First-principles data

formula, symmetry, case, theory, remark, result
MgVSi, "P4/nmm, No. 129", at 4 GPa, r²SCAN, -, DOS within ~0.2 eV of EF 0.498 states/eV per atom
Y2Pt6Al, "C2/m, No. 12", -, PBEsol, -, DOS within ~0.2 eV of EF 0.442 states/eV per atom
V5Pt, "Cmmm, No. 65", -, PBEsol, -, DOS within ~0.2 eV of EF 0.851 states/eV per atom
WRh, "Pmma, No. 51", +2.4% biaxial strain parallel to (010), r²SCAN, -, "DOS within ~0.2 eV of EF 0.757 states/eV per atom; average band velocity magnitude at EF 5.168 10⁵ m/s; ΔE vs. the undeformed cell 33.95 meV atom⁻¹; average in-plane normal stress (+ tensile, − compressive) 14.95 GPa"
MoGeC2, "P3m1, No. 156", -, r²SCAN+SOC, -, DOS within ~0.2 eV of EF 0.422 states/eV per atom
TaVAu6, Cmmm, -, PBEsol+SOC, -, DOS within ~0.2 eV of EF 0.742 states/eV per atom; maximum site-projected spin moment 2.131 Bohr magnetons; max. abs. orbital moment on a single atom 0.032 Bohr magnetons
Re7Fe, "Fm-3m, No. 225", at the lattice parameters of Mn7Fe, WC, -, DOS within ~0.2 eV of EF 0.617 states/eV per atom; maximum site-projected spin moment 0.000 Bohr magnetons
hexagonal niobium diboride, -, +1.2% shear deformation between [11-20] and [0001], r²SCAN+D3(BJ)+SOC, -, DOS within ~0.2 eV of EF 0.324 states/eV per atom; average band velocity magnitude at EF 8.652 10⁵ m/s; ΔE vs. the undeformed cell 1.022 meV atom⁻¹; shear stress 2.939 GPa
BaSrGa2Sn2, "P4mm, No. 99", at the lattice parameters of BaSrGa2Al2, LDA, -, DOS within ~0.2 eV of EF 0.664 states/eV per atom
AgAu4SbSn2, "Pmm2, No. 25", -, SG4, -, DOS within ~0.2 eV of EF 0.350 states/eV per atom
Rh4TiAl5, "P4/mmm, No. 123", at the lattice parameters of Rh4CuAl5, HSE06, -, DOS within ~0.2 eV of EF 0.194 states/eV per atom
MnIrO4, "P2/m, No. 10", +1% biaxial strain parallel to (100), LDA, -, DOS within ~0.2 eV of EF 0.489 states/eV per atom; spin polarisation in the vicinity of the Fermi level 30.60 %; maximum site-projected spin moment 2.709 Bohr magnetons
Rh2Ga2Ge, "P-3m1, No. 164", -, vdW-DF3-opt2, -, DOS within ~0.2 eV of EF 0.538 states/eV per atom
Ru3ZnSi2, "P4/mmm, No. 123", "(110) slab, 8.2 Å thick film", MS-PBEl, -, DOS within ~0.2 eV of EF 0.703 states/eV per atom
Cu2Ni, "Cmcm, No. 63", at the lattice parameters of Cu2Al, AM05, -, DOS within ~0.2 eV of EF 0.572 states/eV per atom
Ni2AuZn, "P4/mmm, No. 123", -, HSE06, doubtful: the cell isn't fully relaxed, DOS within ~0.2 eV of EF 0.387 states/eV per atom; spin polarisation in the vicinity of the Fermi level -38.14 %; maximum site-projected spin moment 0.593 Bohr magnetons
anti-CdI2-type dititanium monoxide, -, -, PBEsol, -, DOS within ~0.2 eV of EF 0.364 states/eV per atom; average band velocity magnitude at EF 3.690 10⁵ m/s
Ag3Pd, "Pm-3m, No. 221", -, PBEsol, doubtful, DOS within ~0.2 eV of EF 0.277 states/eV per atom; average band velocity magnitude at EF 8.874 10⁵ m/s
TaWSi, -, "thin (010)-oriented layer, thickness ≈ 9 Å, indexed as {100} in the underlying tetragonal cell", LDA, -, DOS within ~0.2 eV of EF 0.871 states/eV per atom
Ge5Si4C, Imm2, -3% biaxial strain in the (001) plane, PBEsol, -, "DOS within ~0.2 eV of EF 0.129 states/eV per atom; ΔE vs. the undeformed cell 18.39 meV atom⁻¹; average in-plane normal stress (+ tensile, − compressive) -5.261 GPa"
Ti2GaN, R-3m, -, HISS, -, DOS within ~0.2 eV of EF 0.275 states/eV per atom; average band velocity magnitude at EF 4.747 10⁵ m/s
Ta3ZrW2, "P4/mmm, No. 123", +3% uniaxial deformation along [001], WC, -, DOS within ~0.2 eV of EF 0.978 states/eV per atom
Ca3In4Al2, "C2/m, No. 12", -, r²SCAN, doubtful: this method may have relaxed the cell to another structure than the given one, DOS within ~0.2 eV of EF 0.367 states/eV per atom
famatinite Cu3SbS4, -, -1% uniaxial deformation along [100], rev-vdW-DF2, -, DOS within ~0.2 eV of EF 0.195 states/eV per atom
Ta2WMoC4, P3m1, "(11-20) surface, 5.9 Å film", optB88-vdW, -, DOS within ~0.2 eV of EF 0.641 states/eV per atom
Zr2NbTaN4, "Pmm2, No. 25", -, WC, -, DOS within ~0.2 eV of EF 0.420 states/eV per atom
LaRhIn2, "Cmcm, No. 63", -, HISS, -, DOS within ~0.2 eV of EF 0.323 states/eV per atom
Ag7Cu, "Cmmm, No. 65", "(100) slab, 7.8 Å thick film", optPBE-vdW, -, DOS within ~0.2 eV of EF 0.271 states/eV per atom
Ta2Cr, "I4/mmm, No. 139", "(001) slab, 9.7 Å thick film", r²SCAN+rVV10, -, DOS within ~0.2 eV of EF 0.645 states/eV per atom
Sc4Sb3Se, "Cmmm, No. 65", +1% biaxial strain parallel to (001), vdW-DF3-opt2, -, "DOS within ~0.2 eV of EF 0.335 states/eV per atom; ΔE vs. the undeformed cell 1.894 meV atom⁻¹; average in-plane normal stress (+ tensile, − compressive) 1.363 GPa"
PdNiGe2, "P2_1/m, No. 11", -, rev-vdW-DF2, -, DOS within ~0.2 eV of EF 0.359 states/eV per atom
LaCoPtSi2, "P4/nmm, No. 129", -, r²SCAN, -, DOS within ~0.2 eV of EF 0.499 states/eV per atom; spin polarisation in the vicinity of the Fermi level 0.27 %; polycrystalline shear modulus in the Voigt-Reuss-Hill approximation 63.07 GPa; E_Hill 164.2 GPa; c11 236.7 GPa; c12 72.98 GPa